Crystal & Space group & Method & Reflectance (450 nm) [%] & Reflectance (550 nm) [%] & Reflectance (633 nm) [%] & Reflectance (650 nm) [%] \\
\hline
Ca12Zn6Ga & Im-3 & DFT (r2SCAN) & 57 & 64 & 71 & 71 \\
MgIn & I41/amd & DFT (r2SCAN) & 87 & 86 & 85 & 84 \\
Rh3Zn2Ga & Cmmm & DFT (r2SCAN) & 50 & 49 & 47 & 48 \\
Mg3MoPd12 & P4/mmm & DFT (r2SCAN) & 61 & 59 & 64 & 65 \\